DFT results

At the DFT (r2SCAN) level, YCu4Al8 (space group I4/mmm) shows a total spin moment per formula unit of 0.00 μB.
At the DFT (PBEsol) level, CrIr4Rh2Pd (space group P-4m2) (remark: doubtful) shows a total spin moment per formula unit of 0.38 μB.
According to DFT (r2SCAN), Cs2EuF6 (space group I4/mmm) has a total spin moment per formula unit of 5.00 μB.
According to DFT (r2SCAN), V3Cr2 (space group I4/mmm) has a total spin moment per formula unit of 0.92 μB.
At the DFT (PBE) level, Sr2GeMnO6 (space group P-3m1) (remark: not the ground state) shows a total spin moment per formula unit of 3.0 μB.
According to hybrid DFT (HSE06), Ca8Al8O19 (space group Cm) has a total spin moment per formula unit of 0.00 μB.
According to SCAN, LiCrO2 (space group C2/m) has a total spin moment per formula unit of 0.00 μB.
According to DFT (r2SCAN), type-I clathrate Ba4Cu3Si20 has a total spin moment per formula unit of 0.00 μB.
According to r2SCAN+rVV10, BaSnP (space group P4/nmm) has a total spin moment per formula unit of 0.00 μB.
According to DFT (r2SCAN), HfVSi (space group P4/nmm) has a total spin moment per formula unit of 0.00 μB.
At the DFT (r2SCAN) level, rock salt praseodymium nitride (remark: 4f moments left out) shows a total spin moment per formula unit of 0.00 μB.
At the DFT (r2SCAN) level, Cu8Au2Si (space group C2/m) shows a total spin moment per formula unit of 0.00 μB.